{"formula": "FeHf₆Ge₂", "sg": "#189", "xc": "r²SCAN with spin–orbit coupling", "orbital magnetic moment of iron with spins along the a axis [Bohr magnetons]": 0.032}
{"formula": "PtSr₂H₆", "sg": "#64", "xc": "DFT (r2SCAN)", "EFG V_zz (Sr) [×10²¹ V/m²]": 0.64, "η of the EFG at Sr": 0.15, "magnitude of the Sr quadrupole coupling constant [MHz]": 4.72, "highest zero-field quadrupole resonance frequency of the Sr nuclei [MHz]": 0.786}
{"formula": "Fe₅P₄O₁₆", "sg": "#2", "xc": "r²SCAN+U", "remark": "without LO-TO splitting", "highest-frequency Γ mode without LO–TO splitting [cm⁻¹]": 1175}
{"formula": "C₁₅H₉ClO", "sg": "#4", "xc": "r²SCAN+rVV10 shifted to the HSE06 gap", "refractive index at 589 nm for light polarized at 23° to a": 1.63, "refractive index along the b axis at 589 nm": 2.19, "n (λ = 589 nm, E at 24° to c)": 2.40}
{"formula": "C₁₅H₂₁N₂P", "sg": "#2", "xc": "r²SCAN+rVV10", "m_n* at 15° to the bc-plane normal [m_0]": 4.2, "electron mass 24° off the [11̄1̄] direction [m_0]": 5.2, "electron mass 9° off the [011̄] direction [m_0]": 9.7}
{"formula": "Nb₂TiZrN₂", "sg": "#6", "xc": "WC", "remark": "doubtful: it includes the strain energy of another functional's geometry", "enthalpy of formation [eV atom⁻¹]": -1.36}
{"formula": "ZnMg₃O₄", "sg": "#12", "case": "v_O (q = 0) defect (site 2 of 4), cell size N_atoms = 32", "xc": "DFT (r2SCAN)", "mean outward relaxation of the nearest neighbours around the defect [Å]": -0.041, "greatest distance moved by any host atom [Å]": 0.261}
{"formula": "Pd₂Co₃", "sg": "#166", "case": "FM", "xc": "DFT (PBEsol)", "cell length a [Å]": 2.612, "lattice parameter c [Å]": 31.32, "density [g cm⁻³]": 10.49, "mean NN distance [Å]": 2.522}
{"formula": "TiPbRa₂O₆", "sg": "#38", "xc": "hybrid DFT (HSE06)", "calculated minimum direct energy gap [eV]": 2.00}
{"formula": "RuFrF₆", "sg": "#166", "xc": "DFT (r2SCAN)", "unsigned on-site spin magnetic moment (Ru, w/ SOC) [Bohr magnetons]": 1.62}
{"formula": "ZnInScSe₃", "sg": "#63", "case": "-1% (010) biaxial strain", "xc": "DFT (PBEsol)", "remark": "doubtful", "mean high-frequency relative permittivity": 11.44, "polarization-averaged long-wavelength refractive index": 3.382}
{"formula": "Pd3Pt7", "sg": "C2/m", "xc": "DFT (r2SCAN)", "magnetic polarization J [T]": 0.18, "spin polarization at the Fermi level [%]": -19}
{"formula": "CuTbSi", "sg": "#194", "xc": "DFT (r2SCAN)", "shear modulus μ [GPa]": 61.0, "Young's modulus of elasticity [GPa]": 152, "ν": 0.25, "density [g cm⁻³]": 7.43, "bulk modulus B [GPa]": 97.8, "universal elastic anisotropy index": 0.73}
{"formula": "SiGe (6.25% Ge)/SiGe (18.75% Ge) heterojunction on Si₀.₅Ge₀.₅(001)", "xc": "HSE06 with spin–orbit coupling", "conduction band offset of Si₀.₈₁₂₅Ge₀.₁₈₇₅ with respect to Si₀.₉₃₇₅Ge₀.₀₆₂₅ [eV]": 0.0978, "valence band offset of Si₀.₉₃₇₅Ge₀.₀₆₂₅ with respect to Si₀.₈₁₂₅Ge₀.₁₈₇₅ [eV]": -0.0582, "calculated energy gap of Si₀.₉₃₇₅Ge₀.₀₆₂₅ [eV]": 0.809, "calculated energy gap of Si₀.₈₁₂₅Ge₀.₁₈₇₅ [eV]": 0.849}
{"formula": "ScCaS₂F", "sg": "#129", "xc": "r²SCAN shifted to the HSE06 gap", "long-wavelength index of refraction": 2.35, "ε_inf": 5.51, "real part of the complex refractive index at 589 nm": 2.50, "Δn(λ → ∞)": 0.155, "optical birefringence at 589 nm": 0.216, "direct-transition absorption onset at α = 1 × 10⁴ cm⁻¹ [eV]": 2.80}
{"formula": "FeCsO₂", "sg": "#57", "xc": "r²SCAN+U", "calculated minimum direct energy gap [eV]": 3.72}
{"formula": "LaFe2Ga2B", "sg": "P4/mmm", "xc": "DFT (r2SCAN)", "remark": "With all its spins parallel, the crystal lies 37 meV per spin above this order in r2SCAN, which is far more than in the model. So its spins don't follow the model, and none of these values can be relied on", "mean Fe spin moment together with the spin it induces in its surroundings [Bohr magnetons]": 2.09}
{"formula": "Sc₂SrF₈", "sg": "#12", "case": "Mg_Sc defect", "xc": "r²SCAN with HSE06 band edges", "ZPL position for electron capture by a center of charge 0 [eV]": 6.63, "average phonon energy for electron capture in charge state 0 [meV]": 58, "luminescence band maximum for radiative capture of an electron by the defect with charge 0 [eV]": 4.45}
{"formula": "Ga₂Y₅Sb", "sg": "#140", "xc": "DFT (r2SCAN)", "plasma frequency ω_p [eV]": 2.16, "root-mean-square Fermi velocity [×10⁵ m/s]": 2.54, "interconnect figure of merit ρλ [×10⁻¹⁶ Ω m²]": 28.8, "minimum plasma energy ħω_p [eV]": 1.96, "maximum plasma frequency [eV]": 2.51, "product of resistivity and electron mean free path along the most favourable axis [×10⁻¹⁶ Ω m²]": 21.2}
{"formula": "Cr2Ti6O15", "sg": "P-1", "xc": "hybrid DFT (HSE06)", "max. abs. magnetic moment per Cr atom (within atomic spheres) [Bohr magnetons]": 2.40}
{"formula": "BiYO₄", "sg": "#15", "case": "free carriers (electrons)", "xc": "HSE06 with spin–orbit coupling", "peak τ-scaled power factor σS²/τ at 300 K [×10¹⁰ W/(m K² s)]": 2.5, "peak τ-scaled power factor σS²/τ at 600 K [×10¹⁰ W/(m K² s)]": 6.9, "peak τ-scaled power factor σS²/τ at 900 K [×10¹⁰ W/(m K² s)]": 12}
{"formula": "ε-SnCu₃", "sg": "#59", "xc": "r²SCAN+rVV10", "enthalpy of formation [eV atom⁻¹]": 0.01, "experiment": "formation enthalpy -32.8 kJ/mol (orthorhombic Cu3Ti type)"}
{"formula": "PtS2", "sg": "P63mc", "xc": "r²SCAN+rVV10", "min. optical phonon freq. at Γ (imag. as negative) [cm⁻¹]": 27.88}
{"formula": "BSe", "sg": "Cmc21", "case": "(011) surface", "xc": "r²SCAN+rVV10", "surface energy γ [J/m2]": 0.44}
{"formula": "SnSrBa", "sg": "#216", "xc": "r²SCAN shifted to the HSE06 gap", "direct optical absorption coefficient α at λ = 589 nm [per μm]": 23, "ideal solar conversion efficiency of a 0.5 micron thick PV cell without phonon-assisted absorption [%]": 23.1}
{"formula": "olivine FePO₄", "case": "evaluated at temperature T = 600 K", "xc": "r²SCAN+U", "3rd-order/2nd-order force ratio in percent for thermal displacements with classical statistics": 18, "4ph percentage of the scattering rate of heat-carrying modes": 10, "coherences' conductivity κ_C as a percentage of total lattice thermal conductivity": 12}
{"formula": "Cd2BrCl3", "sg": "Pm", "xc": "r²SCAN+rVV10", "first-neighbor distance r(Cd–Cl) [Å]": 2.64, "first-neighbor distance r(Cd–Br) [Å]": 2.75}
{"formula": "FeNaK₂O₃", "sg": "#67", "xc": "r²SCAN+U", "separation of the two highest valence bands in the VBM spin channel [eV]": 0.00}
{"formula": "IrMnSi", "sg": "#189", "xc": "DFT (r2SCAN)", "net magnetic moment μ [Bohr magnetons per atom]": 1.32}
{"formula": "WC-type MoP(0001) grown on tetragonal BaSrTi₂O₆(100) [perovskite (110)]", "xc": "r²SCAN+rVV10", "shortest nearest-neighbor distance across the interface [Å]": 1.96, "interface dipole barrier [eV]": 0.46}
{"formula": "C₁₄H₁₈CdO₁₂S₂", "sg": "#2", "xc": "hybrid DFT (HSE06)", "calculated bandgap energy [eV]": 3.68}
{"formula": "Mg₁₅CaGe₁₆AsN₃₁", "sg": "#1", "xc": "r²SCANh", "volume [Å³ per atom]": 12.0}